Compound; Symmetry; Functional; Result
trigonal Hf2ZrS3Se3; P3m1, no. 156; r²SCAN+D3(BJ); "cell volume (Z = 1) 215.0 Å³; volume per atom 23.89 Å³"
monoclinic ZnCd2MgS3Te; Pm, no. 6; LDA; "cell volume 192.6 Å³; number of formula units Z 1"
orthorhombic W2NbTaB4; Pmm2, no. 25; r2SCAN; "cell volume 86.32 Å³; number of formula units Z 1"
rock-salt barium monoselenide; Fm-3m, no. 225; WC; "cell volume 283.3 Å³; number of atoms in the cell 8"
orthorhombic bismuth selenide chloride; Pnma, no. 62; PBE; "cell volume 418.0 Å³; number of formula units Z 4"
trigonal ZrTi2S4Se2; P3m1, no. 156; r²SCAN+D3(BJ); "cell volume 190.8 Å³; number of formula units Z 1"
orthorhombic PdPtSi2; Pmn21, no. 31; PBE; cell volume (Z = 2) 121.7 Å³
tetragonal platinum monosilicide; P4/nmm, no. 129; PBEsol; "cell volume 57.30 Å³; number of atoms in the cell 4"